Calculated properties

According to r2SCAN+rVV10, monoclinic Tl4GeS4 (Cc) has an energy separation ΔE to the next valence band of 0.06 eV. According to r2SCAN0, Ba2O(SeO4) (C2/m) (remark: without LO-TO splitting) has a maximum zone-center phonon frequency (no LO-TO splitting) of 937 1/cm. According to PET-OMat-S (machine-learned potential), SrPtNi4 (P-6m2) has a formation energy from the elements of -0.14 eV per atom. According to r²SCAN, tetragonal BaMg4Au2 (P4_2/mnm) has a Re(ε) at 633 nm of -14 and an imaginary part of the dielectric function at 633 nm of 18. According to r2SCAN+rVV10 shifted to the HSE06 gap, triclinic C14H8Cl2N2O4 (P-1) has a calculated blueshift of the absorption onset from the bandgap of 0.11 eV, an E_onset (direct absorption, α = 10/μm) of 2.46 eV, an absorption coefficient at 589 nm from direct transitions of 0.00 per μm and a η_max of an ideal 0.5 μm thick solar cell (direct transitions only) of 11.8 %. At the r²SCAN level, tetragonal SrNiAuSn2 (P4/nmm) shows a tin 5p occupation number per atom of 3.2 and an EF-referenced center of mass of the occupied Sn 5p partial DOS of -2.78 eV. According to r2SCAN with spin–orbit coupling, holes in alpha-Na2PtO3 (C2/c) has a thermopower S with 1e+18 carriers/cm³ at 300 K of 738 μV K⁻¹, a thermopower S with 1e+19 carriers/cm³ at 300 K of 540 μV K⁻¹, a thermopower S with 1e+20 carriers/cm³ at 300 K of 343 μV K⁻¹ and a thermopower S with 1e+21 carriers/cm³ at 300 K of 158 μV K⁻¹. According to r²SCAN, tetragonal YTaCo (P4/nmm) has a Ta–Co nearest-neighbor distance of 2.46 Å and an Y–Co nearest-neighbor distance of 2.78 Å. At the r²SCAN level, tetragonal RuNiCuAl3 (P4mm) shows a volume per atom of 12.7 Å3/atom. At the r²SCAN level, monoclinic Fe3PdAl4 (P2/m) (remark: metallic, and in good metals electrons carry most of the heat) shows a bulk modulus divided by modulus of rigidity of 1.82, a P-wave velocity VP of 6.12 km s⁻¹, a sound velocity vT (shear mode) of 3.45 km s⁻¹, a mean sound speed of 3.83 km s⁻¹, a characteristic Debye temperature Θ of 485 K and a minimal lattice thermal conductivity (k_min) of 1.3 W m-1 K-1. At the HSE06 with spin–orbit coupling level, rhombohedral Bi2Ge2Te5 (R3m) shows an undoped Seebeck coefficient at 300 K of 50 μV K⁻¹, an undoped Seebeck coefficient at 600 K of 7 μV K⁻¹ and an undoped Seebeck coefficient at 900 K of -19 μV K⁻¹. According to r2SCAN+U, RaYb2Mn2O7 (I4/mmm) has a maximum spin moment within an atomic sphere of 3.30 μ_B. According to r2SCAN+rVV10, Sb(0001) on VB(111) (CrB structure) has a reversible work per unit area to separate the interface into two free surfaces of 1.34 J/m², an equilibrium contact angle of 0 ° and a separation between the metal and substrate slabs of 2.09 Å. At the r2SCAN+D3(BJ)-ATM level, the point defect V_Sb⁰ (site 1 of 7) in rhombohedral In2Ga5Sb7 (R3m) (42-atom cell, from the pure elements) (remark: doubtful: it includes the strain energy of another functional's geometry) shows a defect formation enthalpy ΔHf of 3.39 eV. According to r2SCAN with HSE06 band edges, Cr on Y's site in RbYO2 (R-3m) has a (+3/+2) CTL above the VBM of 0.92 eV, a (+3/+2) CTL below the CBM of 4.24 eV, a (+2/+1) CTL above the VBM of 1.39 eV, a (+2/+1) CTL below the CBM of 3.77 eV, a (+1/0) CTL above the VBM of 1.90 eV and a (+1/0) CTL below the CBM of 3.26 eV. According to r²SCAN, CaAu2Sb (Fm-3m) has a mean Bader effective charge QB of Ca of 1.42 e, a mean Bader effective charge QB of Au of -0.77 e and a mean Bader effective charge QB of Sb of 0.12 e. According to r²SCAN, arsenopyrite-type RhP2 (P2_1/c) has a u_rms(Rh) along a at 298 K of 0.050 Å, a √⟨u_b²⟩ of Rh at 298 K of 0.049 Å, a √⟨u_c²⟩ of Rh at 298 K of 0.050 Å, a u_rms(P) along a at 298 K of 0.060 Å, a √⟨u_b²⟩ of P at 298 K of 0.057 Å and a √⟨u_c²⟩ of P at 298 K of 0.059 Å. According to HSE, monoclinic Ag3Mn2Br8 (C2/m) has a calculated spin-resolved band gap (one channel) of 3.72 eV. According to r2SCAN+rVV10, monoclinic PdGeSe3 (C2/m) has a u_rms(Pd) along a at 298 K of 0.136 Å, a √⟨u_b²⟩ of Pd at 298 K of 0.087 Å, a √⟨u_c²⟩ of Pd at 298 K of 0.112 Å, a u_rms(Ge) along a at 298 K of 0.140 Å, a √⟨u_b²⟩ of Ge at 298 K of 0.090 Å and a √⟨u_c²⟩ of Ge at 298 K of 0.118 Å. At the r²SCAN level, orthorhombic CaPdIn2 (Cmcm) shows an EFG tensor eigenvalue Vzz for Ca of 2.49 ×10²¹ V/m², an asymmetry parameter η of the Ca EFG tensor of 0.76, a Ca quadrupolar coupling constant CQ (absolute value) of 2.45 MHz, a frequency of the uppermost Ca NQR line of 0.494 MHz, an EFG tensor eigenvalue Vzz for In of 7.79 ×10²¹ V/m² and an asymmetry parameter η of the In EFG tensor of 0.43. According to r²SCAN, tetragonal W2Al5 (P4/mbm) has a resistivity × MFP, worst axis of 24.5 ×10⁻¹⁶ Ω m². According to full matrix elements in PBEsol, on HSE06's bands, gamma-CuBr (F-43m) has a full-matrix-element electron mobility of 220 cm²/Vs and a mobility of holes computed using the full matrix elements of 28 cm²/Vs. According to r²SCAN, YAuF6 (P422) has a magnetic moment per atom of 0.00 μB/atom. At the r²SCAN level, tetragonal Mg5Hf (P4/mmm) shows a hafnium 5d occupation number per atom of 3.6 and an EF-referenced center of mass of the occupied Hf 5d partial DOS of -1.21 eV. According to r²SCAN, cubic LiGd3S4 (Pm-3m) has a formation energy from the elements of -2.20 eV per atom. According to r²SCAN, ScTaCo2 (P4/mmm) has a magnetic moment at the Sc site of -0.21 μ_B, a magnetic moment at the Ta site of -0.09 μ_B and a magnetic moment at the Co site of 1.40 μ_B. According to r²SCAN, tetragonal CaAu3Ge (P4/nmm) has an electronic density of states at the Fermi level N(EF) of 0.41 per eV per atom. According to PET-MAD-S 1.6 (machine-learned potential), Cu2HgGeTe2SSe (Cm) (-2.4% uniaxial strain along [001]) has a volume per atom of 24.8 Å3/atom. At the r²SCAN level, cubic NbMnRhGa (F-43m) shows a Mn–Ga nearest-neighbor distance of 2.68 Å, a Nb–Mn nearest-neighbor distance of 2.68 Å and a Nb–Rh nearest-neighbor distance of 2.68 Å. At the r²SCAN level, monoclinic Sc2Cr2C3 (C2/m) shows a mean imaginary dielectric constant ε₂ due to interband transitions at wavelengths of 800 to 2500 nm of 31. At the HSE level, Cl on O's site in LiNbO3-type ZnGeO3 (R3c) shows a (+1/0) CTL above the VBM of 3.67 eV and a (+1/0) CTL below the CBM of 0.01 eV. At the SCAN+rVV10 level, hexagonal Ba5Al6 (P-6m2) shows a D(E) averaged from about 0.4 eV below to about 0.4 eV above EF of 0.607 states/eV per atom.